Calculated properties

r2SCAN predicts that Sc4AuAsTe2 (#10) has a PDOS(EF) of scandium 3d orbitals per eV per atom of Sc of 1.00, a PDOS(EF) of gold 5d orbitals per eV per atom of Au of 0.057, a PDOS(EF) of arsenic 4s orbitals per eV per atom of As of 0.004, a PDOS(EF) of arsenic 4p orbitals per eV per atom of As of 0.059, a PDOS(EF) of tellurium 5s orbitals per eV per atom of Te of 0.007 and a PDOS(EF) of tellurium 5p orbitals per eV per atom of Te of 0.099.
r2SCAN+U+rVV10 gives K2WCl6 (#12) an energy separation to the next valence band of the same spin of 0.13 eV.
r2SCAN+rVV10 predicts that S4I2O15 (#1) has an energy separation ΔE to the next valence band of 0.26 eV.
HSE06 predicts that a F–Sn defect pair (F_O–Sn_Hf) in monoclinic HfO2 has an association energy (positive = bound) for Fermi level at the host's own trapped hole's level of 0.04 eV, an association energy (positive = bound) for Fermi level in the middle of the gap of 0.09 eV, an association energy (positive = bound) for Fermi level at the conduction band minimum of 0.68 eV and an association energy (positive = bound) for neutral pair from neutral constituents of 1.24 eV.
r2SCAN+U predicts that LaYCr2O8 (#119) has a mean atoms-in-molecules (AIM) basin volume for La of 17.3 Å³, a mean atoms-in-molecules (AIM) basin volume for Y of 12.4 Å³, a mean atoms-in-molecules (AIM) basin volume for Cr of 7.7 Å³ and a mean atoms-in-molecules (AIM) basin volume for O of 15.5 Å³.
r2SCAN+rVV10 with HSE06 band edges predicts that a Mn-for-Mg substitution (Mn_Mg) in Mg2HgSe3 (#9) (Wyckoff 4a (0, 0.08, 0), at the chemical potential limit that most favors the defect) has an energy of formation for net charge 0 with the electron chemical potential at the VBM of -0.07 eV.
DD-RSH-CAM predicts that a P vacancy (V_P) in defect zincblende Si3P4 has a (+1/0) thermodynamic transition level above the valence band edge of 0.34 eV, a (+1/0) thermodynamic transition level below the conduction band edge of 0.58 eV, a (0/-1) thermodynamic transition level above the valence band edge of 0.63 eV and a (0/-1) thermodynamic transition level below the conduction band edge of 0.29 eV.
r2SCAN predicts that LaW2Ge2C (#123) has a plasma frequency of 3.82 eV, a root mean square (RMS) electron velocity on the Fermi surface of 5.10 ×10⁵ m/s, a bulk resistivity × electron mean free path of 18.1 ×10⁻¹⁶ Ω m², a lowest plasma frequency ωp of 3.00 eV, a largest intraband plasma frequency of 4.17 eV and a product of resistivity and electron mean free path along the most favourable axis of 15.7 ×10⁻¹⁶ Ω m².
PBEsol gives Ca2SeTe (P-6m2) a B0 of 35 GPa.
r2SCAN predicts that CdAl4O7 (C2/c) has a computed VBM–CBM gap of 3.8 eV.
r2SCAN predicts that ordered Mg0.5Zn0.5Al7 (#38) has a PDOS(EF) of zinc 3d orbitals per eV per atom of Zn of 0.014 and a PDOS(EF) of aluminum 3p orbitals per eV per atom of Al of 0.24.
r2SCAN gives Ga substituting for Si (6-fold site) in Hf2Ni12Si7 (P-3) (1 in 14) an energy of substitution of 0.2 eV.
r2SCAN gives HfPt4Cu3 (#139) a PDOS(EF) of hafnium 5d orbitals per eV per atom of Hf of 0.42, a PDOS(EF) of platinum 5d orbitals per eV per atom of Pt of 0.29 and a PDOS(EF) of copper 3d orbitals per eV per atom of Cu of 0.18.
r2SCAN predicts that WCrB2 (#38) has a heat of formation of -0.4 eV/atom.
r2SCAN predicts that Sr3Zn2Al7 (R-3m) has a cell volume per atom of 21 Å³ per atom.
r2SCAN+rVV10 gives LiMo4Co5Ge5 (I-4) a B0 of 190 GPa.